## CSi3 (space group P-4m2)
PET-OMat-S (machine-learned potential) results
cell volume: 59.58 Å³
number of formula units Z: 1

## Be2SrPAs (space group I4mm)
r2SCAN meta-GGA results
cell volume V: 177.1 Å³
number of atoms in the cell: 10
volume per atom: 17.71 Å³

## Os4GeSi3 (space group P4/mmm)
DFT (PBEsol) results
cell volume V: 103.4 Å³
number of atoms in the cell: 8

## SnBaO3 (space group I4/m)
r2SCAN meta-GGA results
conventional cell volume (Z = 8): 674.0 Å³